Calculated properties

Co2Ag2Ir3 (Cm, monoclinic), -0.8% biaxial strain parallel to (001); PBEsol+DMFT; electronic specific-heat coefficient γ: 50.743 mJ/(mol K²)
La11Mg9Pd4 (Cmmm, orthorhombic); r2SCAN meta-GGA; energy above the convex hull: 1 meV per atom; E_coh: 3.51 eV/atom; DOS at E_F: 0.83 per eV per atom; bare electronic specific heat coefficient γ: 46.8 mJ/(mol K²); ρ: 5.21 g/cm^3
Mg6GaSn (P4/mmm, tetragonal); r2SCAN meta-GGA; energy above the convex hull: 48 meV per atom; E_coh: 2.16 eV/atom; DOS at E_F: 0.35 per eV per atom; bare electronic specific heat coefficient γ: 6.64 mJ/(mol K²); ρ: 3.28 g/cm^3; energy of formation including the spin-orbit interaction: -0.112 eV/atom
YCr6P4 (P-6m2, hexagonal); r2SCAN meta-GGA; energy above the convex hull: 35 meV per atom; E_coh: 4.14 eV/atom; DOS at E_F: 0.32 per eV per atom; bare electronic specific heat coefficient γ: 8.4 mJ/(mol K²); ρ: 5.51 g/cm^3
CaRuO3 (Pnma); r2SCAN, harmonic; lattice vibrational entropy (r2SCAN, T = 298 K): 95.5 J/(mol K); maximum Γ-point phonon frequency ω_max (r²SCAN, no non-analytic term correction): 616 cm^-1; wavenumber of the largest imaginary mode at the r²SCAN level (written as negative, 0 if absent): 0 cm^-1; softest optical mode frequency at the Γ point (r2SCAN, negative for an unstable mode): 114 cm^-1; average phonon frequency (r2SCAN): 328 cm^-1; DFT-r2SCAN zero point energy: 61.1 meV per atom
amorphous Si56B44 oxide; r2SCAN+rVV10 (remark: a learned potential made the glass; the cells have voids); S_vib at room temperature: 1.67 k_B per atom; zero-point energy per atom: 115 meV per atom
Ca2VO4 (I4/mmm); PBEsol+DMFT; electronic specific-heat coefficient γ: 28.392 mJ/(mol K²)
CaLa7Mn8O24 (Pm-3m, cubic); r2SCAN+U; energy above the convex hull: 38 meV per atom; DOS at E_F: 0.07 per eV per atom; bare electronic specific heat coefficient γ: 6.8 mJ/(mol K²); ρ: 6.48 g/cm^3
TaMn3Cr2 (Cmmm); PBEsol+DMFT; electronic specific-heat coefficient γ: 32.904 mJ/(mol K²)
TaNiAu2 (P4mm, tetragonal); r2SCAN meta-GGA; energy above the convex hull: 90 meV per atom; E_coh: 4.94 eV/atom; DOS at E_F: 0.61 per eV per atom; bare electronic specific heat coefficient γ: 5.80 mJ/(mol K²); ρ: 16.72 g/cm^3; energy of formation including the spin-orbit interaction: -0.087 eV/atom
boron subphosphide (B6P) (Cmce, orthorhombic); r2SCAN, harmonic, at constant volume; C_v (r2SCAN, harmonic, T = 298 K): 79.1 J/(mol K)
Li2Pt(OH)6 (P-3); r2SCAN+rVV10; S_vib(50 K): 10 J/(mol K); S_vib(100 K): 39 J/(mol K); S_vib(200 K): 114 J/(mol K); S_vib(298 K): 184 J/(mol K); S_vib(600 K): 356 J/(mol K); S_vib(1000 K): 507 J/(mol K)
GeIrS (P2_1/c, monoclinic); r2SCAN meta-GGA; isochoric heat capacity C_V at T = 50 K: 12.0 J/(mol K); isochoric heat capacity C_V at T = 100 K: 35.1 J/(mol K); isochoric heat capacity C_V at T = 200 K: 59.1 J/(mol K); isochoric heat capacity C_V at T = 298 K: 66.9 J/(mol K); isochoric heat capacity C_V at T = 600 K: 72.6 J/(mol K); isochoric heat capacity C_V at T = 1000 K: 74.1 J/(mol K)
Zr3VTe8 (C2/m, monoclinic); r2SCAN+rVV10; energy above the convex hull: 63 meV per atom; E_coh: 4.44 eV/atom; DOS at E_F: 0.43 per eV per atom; bare electronic specific heat coefficient γ: 12.1 mJ/(mol K²); ρ: 6.05 g/cm^3; energy of formation including the spin-orbit interaction: -0.866 eV/atom
WMo5 (Cmmm, orthorhombic); r2SCAN meta-GGA; energy above the convex hull: 5 meV per atom; E_coh: 6.02 eV/atom; DOS at E_F: 0.52 per eV per atom; bare electronic specific heat coefficient γ: 7.38 mJ/(mol K²); ρ: 11.71 g/cm^3; energy of formation including the spin-orbit interaction: 0.007 eV/atom
MgPdSi (P2_1/c, monoclinic); r2SCAN meta-GGA; energy above the convex hull: 17 meV per atom; E_coh: 4.04 eV/atom; DOS at E_F: 0.27 per eV per atom; bare electronic specific heat coefficient γ: 1.92 mJ/(mol K²); ρ: 5.36 g/cm^3